First-principles data

| formula | symmetry | theory | remark | result |
|---|---|---|---|---|
| Ca1 S4 Sc2 | #227 | r2SCAN | - | unit cell volume (Z = 8) 1337 Å³; volume per atom 23.88 Å³ |
| Cs1 O3 V1 | #57 | revPBE | it relaxed far from the starting structure | unit cell volume 533.8 Å³; number of atoms in the cell 20 |
| Ag24 O32 P7 Pa1 | #197 | r2SCANh | - | volume of the conventional unit cell (128 atoms) 1760 Å³ |
| quadruple perovskite NaCu₃V₄O₁₂ | - | r2SCAN | - | unit cell volume (Z = 2) 376.8 Å³; volume per atom 9.420 Å³ |
| Ge1 Hf1 Ti1 | #139 | r2SCAN | - | unit cell volume 211.5 Å³; number of atoms in the cell 12 |
| GeMoN2F4 | Amm2 | PET-MAD-S 1.6+D3(BJ) (machine-learned potential) | - | conventional cell volume 236.8 Å³; number of formula units Z 2 |
| Ba2AuAl2 | R-3m | r2SCAN | - | unit-cell volume (hexagonal axes) 524.6 Å³; number of atoms in the cell 15; volume per atom 34.97 Å³ |
| Cu2ZnSnSe4 | I-42m | PBEsol | - | unit-cell volume 363.4 Å³; number of atoms in the cell 16; volume per atom 22.71 Å³ |
| ordered In₀.₅Sc₀.₅BN₂ | #121 | r2SCAN | - | cell volume V (16 atoms) 156.2 Å³ |
| As15 Be1 In15 Se1 | #8 | HSEsol | - | unit-cell volume (64 atoms) 1722 Å³ |
| ordered PbSi₁.₅Ge₀.₅C₂ | #119 | HSE06 | - | volume of the unit cell 299.9 Å³; number of atoms in the cell 20 |
| Ge4 Ti1 V1 | #12 | PET-OMAD-S (machine-learned potential) | - | conventional cell volume (Z = 2) 179.8 Å³ |
| Ca2 P3 Rh7 Sc1 | #119 | r2SCAN | - | volume of the unit cell 419.6 Å³; number of formula units Z 2 |
| B1 Ga1 Sb2 | #160 | PET-OMat-S (machine-learned potential) | - | unit cell volume (hexagonal axes) 571.4 Å³; number of atoms in the cell 24 |
| ordered Sn₀.₂₅Si₀.₆₂₅Ge₀.₁₂₅ | #6 | r2SCAN | - | unit cell volume (8 atoms) 191.1 Å³ |
| Bi1 Li5 Sn2 | #123 | r2SCAN+rVV10 | - | unit-cell volume (Z = 1) 155.4 Å³ |
| Ag2 Cu1 Pt3 | #164 | LDA | - | cell volume V (Z = 1) 86.94 Å³ |
| Gd1 Mo16 O44 | #148 | r2SCAN | - | volume of the unit cell (hexagonal axes, Z = 3) 2804 Å³ |
| Ge2 In3 Ir1 Y3 | #189 | r2SCAN | - | volume of the unit cell 197.9 Å³; number of atoms in the cell 9 |
| O6 Rh2 W1 | #136 | r2SCANh | - | unit cell volume (18 atoms) 192.4 Å³ |
| Al6 Co2 Ni1 Rh3 | #6 | PBEsol | - | volume of the unit cell 148.2 Å³; number of formula units Z 1 |
| Ti3Ni16Ru4P6 | C2 | r2SCAN | - | cell volume V 686.7 Å³; number of formula units Z 2 |
| L12 MnNi₃ | #221 | PET-OMat-S (machine-learned potential) | - | cell volume V 44.99 Å³; number of atoms in the cell 4 |
| C1 Cr2 Pd2 | #166 | MACE-MPA-0 (machine-learned potential) | - | unit cell volume (hexagonal axes, Z = 3) 181.1 Å³; volume per atom 12.07 Å³ |